Simulation summary

| Crystal | Space group | Functional | Remark | Calculated band gap [eV] |
|---|---|---|---|---|
| ZnFeInO4 | P4_122 | r²SCAN+U | - | 2.65 |
| Cr3Al | Immm | HSE | HSE06's gap comes out well under the semilocal one, so its electrons may have settled in another state | 0.00 |